Simulation summary

Crystal, Space group, System, Method, Remark, Result
Co2 Sc2 V1, "C2/c, monoclinic", -, DFT-r2SCAN, -, magnetisation 0.004 T; spin polarisation at Fermi level 23 %
fergusonite lanthanum orthoniobate, "C2/c, monoclinic", n-type carriers, r2SCAN + SOC, -, Seebeck coefficient at 900 K (doping 1e+18 per cm³) -798 μV/K; Seebeck coefficient at 900 K (doping 1e+19 per cm³) -600 μV/K; Seebeck coefficient at 900 K (doping 1e+20 per cm³) -402 μV/K; Seebeck coefficient at 900 K (doping 1e+21 per cm³) -207 μV/K
Al1 B1 Ba1 O4(20-1) surface, "Cm, monoclinic", -, DFT-r2SCAN, may be polar, surface energy 1.16 J/m2
Cr1 Mn3 S6(10-10) surface, "R-3, rhombohedral", Cr1 Mn3 S6 termination above Cr1 Mn3 S6, DFT-r2SCAN, -, moment within spheres of topmost atoms (Cr) 2.76 μB
PON (phosphoryl nitride), "I-43m, cubic", -, "a learned potential, quasi-harmonic to first order, on a structure that the potential relaxed and DFT didn't", -, thermal expansion along c at 300 K by a learned potential 5.6 10⁻⁶/K
ordered Cd0.5Zn0.5Se, "Cm, monoclinic", "F-for-Se substitution, 2a position (0.44, 0, 0.79), optimal growth conditions for forming this defect", r2SCAN+rVV10 with HSE06 band edges, -, formation energy with Fermi level in mid gap 0.93 eV
ZrPtPdIn, F-43m, -, DFT-r2SCAN, -, formation energy -0.87 eV/atom
KCaF3, Pnma, -, DFT-r2SCAN, -, nearest neighbours (Ca–F) 2.24 Å; nearest neighbours (K–F) 2.65 Å
In3 S5 Tl1, "C2/m, monoclinic", -, DFT-r2SCAN, -, vibrational free energy (50 K) 30 meV/atom; vibrational free energy (100 K) 24 meV/atom; vibrational free energy (200 K) 1 meV/atom; vibrational free energy (298 K) -33 meV/atom; vibrational free energy (600 K) -178 meV/atom; vibrational free energy (1000 K) -431 meV/atom
CrBrCl, Cm, -, r2SCAN+U+rVV10, -, energy above hull 7 meV/atom; density 3.76 g/cm³
amorphous As33Sb32Te35, -, -, r2SCAN+rVV10, a learned potential made the glass; this method failed its lab check; its conductivities tend to be low, Allen-Feldman thermal conductivity (600 K) 0.149 W/(m K)
Ag1 Ga3 Sc4, "P4/mmm, tetragonal", -, DFT-r2SCAN, -, superconducting temperature at other mu star (0.10) 0.00 K; superconducting temperature at other mu star (0.16) 0.00 K
Ag1 Ga1 Te3 Zn1, "C2221, orthorhombic", -, DFT-r2SCAN, -, bulk modulus 47 GPa
Ni7Cu2, P-31m, "neutral Ni-on-Cu antisite, 27-atom cell", DFT-PBEsol, -, density of states within about 0.4 eV of the Fermi level 1.470 states/eV per atom; spin polarisation near the Fermi level -54.56 %; net spin moment of the cell 11.57 μB; largest spin moment on one atom 0.583 μB
Cl6 Sn1 Zr1, "R-3, rhombohedral", -, r2SCAN + SOC, -, valence spin splitting 0.00 meV; valence spin splitting coefficient α 0.00 eV Å; conduction spin splitting 0.00 meV; conduction spin splitting coefficient α 0.00 eV Å
Ca2Fe2Si2N, C2/m, -, DFT-r2SCAN, -, field gradient Vzz (Ca) 0.53 ×10²¹ V/m²; field gradient's asymmetry (Ca) 0.70; quadrupole coupling size (Ca) 0.524 MHz; highest NQR line (Ca) 0.107 MHz; field gradient Vzz (Fe) 1.09 ×10²¹ V/m²; field gradient's asymmetry (Fe) 0.78